Calculated properties

Calculations on Zr_{Sc} in cubic zinc scandium sulfide (ZnSc2S4) in Fd-3m, no. 227 with DD-RSH-CAM yield a charge-state transition level (0/+) referenced to the VBM of 2.01 eV and a charge-state transition level (0/+) under the CBM of 0.02 eV. With HSE06, we obtain for Ni_{Sn} in rutile tin dioxide in P4_2/mnm, no. 136 a charge-state transition level (0/2+) referenced to the VBM of 0.32 eV, a charge-state transition level (0/2+) under the CBM of 2.52 eV, a charge-state transition level (-/0) referenced to the VBM of 1.32 eV, a charge-state transition level (-/0) under the CBM of 1.52 eV, a charge-state transition level (2-/-) referenced to the VBM of 1.87 eV and a charge-state transition level (2-/-) under the CBM of 0.97 eV. With HSE06, we obtain for Va_{O} in monoclinic barium strontium oxide (Ba5SrO6) in C2/m, no. 12 (Wyckoff 8j, x = 0.24, y = 0.34, z = 0.74) (remark: further charges may be stable) a charge-state transition level (+/2+) referenced to the VBM of 2.41 eV and a charge-state transition level (+/2+) under the CBM of 1.07 eV. Calculations on O_{Te} in tetragonal LaAgOTe in P4/nmm, no. 129 with r2SCAN with HSE06 band edges yield a charge-state transition level (2-/0) referenced to the VBM of 0.80 eV, a charge-state transition level (2-/0) under the CBM of 1.59 eV, a charge-state transition level (3-/2-) referenced to the VBM of 2.20 eV, a charge-state transition level (3-/2-) under the CBM of 0.20 eV, a charge-state transition level (4-/3-) referenced to the VBM of 2.24 eV and a charge-state transition level (4-/3-) under the CBM of 0.15 eV. With r2SCAN with HSE06 band edges, we obtain for Va_{Si} in tetragonal ZnGa2SiAs4 in I-42m, no. 121 a charge-state transition level (4-/3-) referenced to the VBM of 1.57 eV and a charge-state transition level (4-/3-) under the CBM of 0.10 eV. Calculations on Fe_{Ac} in tetragonal AcSF in P4/nmm, no. 129 with r2SCAN with HSE06 band edges yield a charge-state transition level (0/+) referenced to the VBM of 0.62 eV, a charge-state transition level (0/+) under the CBM of 2.30 eV, a charge-state transition level (-/0) referenced to the VBM of 1.36 eV and a charge-state transition level (-/0) under the CBM of 1.56 eV. Calculations on F_{O} in monoclinic CsOH·3H2O in P2_1/c, no. 14 (reduced coordinates (0.3, 0.53, 0.11), position 4e) with HSE06 yield a charge-state transition level (-/+) referenced to the VBM of 4.81 eV and a charge-state transition level (-/+) under the CBM of 1.70 eV. Calculations on S on F's site in YOF in Pnma with HSE06 (remark: further charges may be stable) yield a charge-state transition level (+/3+) referenced to the VBM of 1.43 eV, a charge-state transition level (+/3+) under the CBM of 5.23 eV, a charge-state transition level (-/+) referenced to the VBM of 2.26 eV and a charge-state transition level (-/+) under the CBM of 4.40 eV. Calculations on the (As_{Si}–N_{i}) defect complex in Si (silicon) with HSE06 yield a charge-state transition level (0/2+) referenced to the VBM of 0.16 eV and a charge-state transition level (0/2+) under the CBM of 0.98 eV. With HSE06, we obtain for Li_{Zn} in orthorhombic ZnAlON in Pmc2_1, no. 26 (remark: further charges may be stable) a charge-state transition level (-/0) referenced to the VBM of 0.97 eV and a charge-state transition level (-/0) under the CBM of 2.47 eV. Calculations on C_{O} in La0.2Al0.2O0.6 glass (site average) with HSE06 (remark: this method failed its lab check; a learned potential made the glass) yield a charge-state transition level (+/2+) referenced to the VBM of 2.85 eV, a charge-state transition level (+/2+) under the CBM of 2.41 eV, a charge-state transition level (0/+) referenced to the VBM of 3.65 eV, a charge-state transition level (0/+) under the CBM of 1.61 eV, a charge-state transition level (-/0) referenced to the VBM of 3.48 eV and a charge-state transition level (-/0) under the CBM of 1.79 eV. Calculations on Al_{Ca} in monoclinic calcium aluminum nitride (Ca3Al2N4) in C2/c, no. 15 (reduced coordinates (0, 0.1, 0.25), position 4e) with r2SCAN with HSE06 band edges yield a charge-state transition level (0/+) referenced to the VBM of 2.87 eV, a charge-state transition level (0/+) under the CBM of 0.88 eV, a charge-state transition level (-/0) referenced to the VBM of 3.32 eV and a charge-state transition level (-/0) under the CBM of 0.43 eV. Calculations on Pr_{Bi} in monoclinic BaBi2B4O10 in P2_1/c, no. 14 (reduced coordinates (0.48, 0.18, 0.62), position 4e) with r2SCAN with HSE06 band edges (remark: further charges may be stable; 4f levels left out) yield a charge-state transition level (0/+) referenced to the VBM of 0.82 eV and a charge-state transition level (0/+) under the CBM of 3.88 eV. With r2SCAN+rVV10 with HSE06 band edges, we obtain for N_{Te} in monoclinic Zn3TeSe2 in Cc, no. 9 a charge-state transition level (-/0) referenced to the VBM of 0.06 eV and a charge-state transition level (-/0) under the CBM of 2.21 eV. With DD-RSH-CAM, we obtain for Mg_{Nd} in monoclinic Nd(IO3)3 (neodymium iodate) in P2_1/c, no. 14 (remark: further charges may be stable; 4f levels left out) a charge-state transition level (-/2+) referenced to the VBM of 1.95 eV and a charge-state transition level (-/2+) under the CBM of 4.36 eV. With r2SCAN with HSE06 band edges, we obtain for W vacancy in triclinic WO3 in P-1 (site 2i at 0.25 0.53 0.72) (remark: further charges may be stable) a charge-state transition level (2+/4+) referenced to the VBM of 0.37 eV, a charge-state transition level (2+/4+) under the CBM of 2.60 eV, a charge-state transition level (2-/2+) referenced to the VBM of 1.65 eV, a charge-state transition level (2-/2+) under the CBM of 1.32 eV, a charge-state transition level (6-/2-) referenced to the VBM of 2.37 eV and a charge-state transition level (6-/2-) under the CBM of 0.60 eV. Calculations on Ni_{Cu} in wurtz-stannite Cu2CdSiS4 with r2SCAN with HSE06 band edges yield a charge-state transition level (0/+) referenced to the VBM of 0.82 eV, a charge-state transition level (0/+) under the CBM of 1.51 eV, a charge-state transition level (-/0) referenced to the VBM of 1.99 eV and a charge-state transition level (-/0) under the CBM of 0.34 eV. Calculations on Be on B's site in RbZn2(BO3)Cl2 in R32 with HSE06 (remark: further charges may be stable) yield a charge-state transition level (-/0) referenced to the VBM of 1.30 eV and a charge-state transition level (-/0) under the CBM of 4.31 eV. Calculations on Zr_{i} in cubic strontium zirconium oxide (Sr6ZrO8) in Fm-3m, no. 225 with DD-RSH-CAM yield a charge-state transition level (3+/4+) referenced to the VBM of 4.65 eV, a charge-state transition level (3+/4+) under the CBM of 2.27 eV, a charge-state transition level (0/2+) referenced to the VBM of 5.77 eV and a charge-state transition level (0/2+) under the CBM of 1.15 eV. Calculations on Mg_{Al} in monoclinic gallium aluminum nitride (Ga3AlN4) in Pm, no. 6 with DD-RSH-CAM (remark: further charges may be stable) yield a charge-state transition level (-/0) referenced to the VBM of 0.75 eV and a charge-state transition level (-/0) under the CBM of 3.50 eV. Calculations on Cr_{Nb} in monoclinic barium lanthanum niobium oxide (Ba2LaNbO6) in C2/m, no. 12 with r2SCAN with HSE06 band edges yield a charge-state transition level (0/+) referenced to the VBM of 1.52 eV, a charge-state transition level (0/+) under the CBM of 3.07 eV, a charge-state transition level (-/0) referenced to the VBM of 2.02 eV, a charge-state transition level (-/0) under the CBM of 2.56 eV, a charge-state transition level (2-/-) referenced to the VBM of 2.69 eV and a charge-state transition level (2-/-) under the CBM of 1.89 eV. Calculations on Mg_{Er} in tetragonal Er2Ge2O7 (erbium pyrogermanate) in P4_12_12, no. 92 with r2SCAN with HSE06 band edges (remark: 4f levels left out) yield a charge-state transition level (-/0) referenced to the VBM of 1.66 eV and a charge-state transition level (-/0) under the CBM of 4.11 eV. With PBE0, we obtain for the (C_{Si}–O_{N}) defect complex in beta-silicon nitride in P6_3/m, no. 176 a charge-state transition level (0/+) referenced to the VBM of 3.64 eV, a charge-state transition level (-/0) referenced to the VBM of 4.25 eV and a charge-state transition level (2-/-) referenced to the VBM of 5.02 eV. Calculations on H_{i} in defect chalcopyrite zinc aluminum selenide with r2SCAN with HSE06 band edges yield a charge-state transition level (-/+) referenced to the VBM of 1.90 eV and a charge-state transition level (-/+) under the CBM of 1.40 eV.